{"formula": "Na3As-type Na3Sb", "xc": "MACE-MPA-0+D3(BJ) (machine-learned potential)", "volume of the unit cell (Z = 2) [Å³]": 220.0}
{"formula": "Ir7Ac3B2", "sg": "R-3m, #166", "xc": "r2SCAN", "cell volume V (hexagonal axes, Z = 3) [Å³]": 626.0, "volume per atom [Å³]": 17.39}
{"formula": "AgAuLa2Sb4", "sg": "P-4m2, #115", "xc": "PBEsol", "conventional cell volume [Å³]": 203.0, "number of atoms in the cell": 8}
{"formula": "GaInO3", "sg": "R-3, #148", "xc": "PBEsol", "unit cell volume (hexagonal axes) [Å³]": 335.8, "number of atoms in the cell": 30, "volume per atom [Å³]": 11.19}
{"formula": "Al2SeS", "sg": "P-3m1, #164", "xc": "rev-vdW-DF2", "conventional cell volume [Å³]": 188.2, "number of formula units Z": 2, "volume per atom [Å³]": 23.53}
{"formula": "Zn2SiS4", "sg": "Pmn2_1, #31", "xc": "r2SCANh", "unit cell volume [Å³]": 290.1, "number of formula units Z": 2}
{"formula": "TaKCsBr4I2", "sg": "I-4m2, #119", "xc": "TM", "unit-cell volume [Å³]": 628.2, "number of atoms in the cell": 18}
{"formula": "Hf2ZrTiN4", "sg": "Cmmm", "xc": "PET-OMat-S (machine-learned potential)", "unit cell volume [Å³]": 180.8, "number of atoms in the cell": 16}
{"formula": "Ge3Si3C2", "sg": "R3m, #160", "xc": "PBEsol", "unit cell volume (hexagonal axes) [Å³]": 376.7, "number of atoms in the cell": 24, "volume per atom [Å³]": 15.70}
{"formula": "InCu2LaBa2O7", "sg": "Pmm2, #25", "xc": "MACE-MPA-0 (machine-learned potential)", "conventional cell volume (13 atoms) [Å³]": 200.2}
{"formula": "NbLuSr2O6", "sg": "P2_1/c, #14", "xc": "MACE-MPA-0 (machine-learned potential)", "conventional cell volume (Z = 2) [Å³]": 282.6}
{"formula": "Al15MnZn8O32", "sg": "C2/m, #12", "xc": "r2SCANh", "volume of the unit cell [Å³]": 1055, "number of formula units Z": 2, "volume per atom [Å³]": 9.420}
{"formula": "SnWHf", "sg": "I4/mmm, #139", "xc": "PBEsol", "cell volume V [Å³]": 236.8, "number of formula units Z": 4, "volume per atom [Å³]": 19.73}
{"formula": "CdHgS2", "sg": "R3m", "xc": "MACE-MPA-0 (machine-learned potential)", "volume of the unit cell (hexagonal axes) [Å³]": 641.6, "number of formula units Z": 6}
{"formula": "NbAl2O5", "sg": "P2_1/c, #14", "xc": "r2SCAN", "unit cell volume [Å³]": 304.3, "number of atoms in the cell": 32, "volume per atom [Å³]": 9.510}
{"formula": "Tl3Cs2Br5", "sg": "C2/m, #12", "xc": "r2SCAN+rVV10", "volume of the conventional unit cell [Å³]": 805.0, "number of atoms in the cell": 20}
{"formula": "YCa2Se3", "sg": "C2/m, #12", "xc": "HSEsol", "volume of the unit cell (Z = 2) [Å³]": 291.0, "volume per atom [Å³]": 24.25}
{"formula": "NiMoB2", "sg": "Pnma, #62", "xc": "r2SCAN", "unit-cell volume [Å³]": 147.6, "number of atoms in the cell": 16}
{"formula": "Y12Co6Ag", "sg": "Im-3", "xc": "r2SCAN", "unit cell volume (Z = 2) [Å³]": 913.5}
{"formula": "NaCl-type HfC", "xc": "PBE", "cell volume [Å³]": 100.8, "number of atoms in the cell": 8}
{"formula": "Y5AsSe4", "sg": "Immm, #71", "xc": "PBEsol", "cell volume [Å³]": 463.6, "number of formula units Z": 2}
{"formula": "Al3InSb2As2", "sg": "P-4m2, #115", "xc": "PBEsol", "cell volume [Å³]": 218.6, "number of formula units Z": 1, "volume per atom [Å³]": 27.33}
{"formula": "Nb6SbAl", "sg": "Pm-3, #200", "xc": "PET-MAD-S 1.6 (machine-learned potential)", "conventional cell volume (8 atoms) [Å³]": 144.9}
{"formula": "FeGaSn", "sg": "I4mm", "xc": "r2SCAN", "unit cell volume (Z = 2) [Å³]": 98.88, "volume per atom [Å³]": 16.48}
{"formula": "Ag5Sc4Mg", "sg": "P4/mmm, #123", "xc": "PET-OMat-S (machine-learned potential)", "conventional cell volume (Z = 1) [Å³]": 200.4}
{"formula": "fluorite-type Ga2Au", "xc": "MS2", "cell volume [Å³]": 223.6, "number of atoms in the cell": 12}
{"formula": "orthorhombic Cr7C3", "xc": "HSE06+D3", "unit-cell volume (Z = 4) [Å³]": 419.6, "volume per atom [Å³]": 10.49}
{"formula": "BaRa3Si2O4", "sg": "Pmn2_1, #31", "xc": "r2SCAN", "volume of the conventional unit cell (20 atoms) [Å³]": 482.8}
{"formula": "Zn4Mn", "sg": "Im-3m, #229", "xc": "PET-OMat-S (machine-learned potential)", "remark": "not the ground state", "unit-cell volume (Z = 2) [Å³]": 191.3}
{"formula": "RuCoYP2", "sg": "F222, #22", "xc": "PET-OMat-S (machine-learned potential)", "unit-cell volume (20 atoms) [Å³]": 294.3}
{"formula": "Ni4Pt4Sr3Ba", "sg": "Pmm2, #25", "xc": "r2SCAN", "unit cell volume [Å³]": 223.3, "number of formula units Z": 1, "volume per atom [Å³]": 18.60}
{"formula": "CaAgF3", "sg": "R3c", "xc": "PBEsol", "unit cell volume (hexagonal axes) [Å³]": 461.1, "number of formula units Z": 6}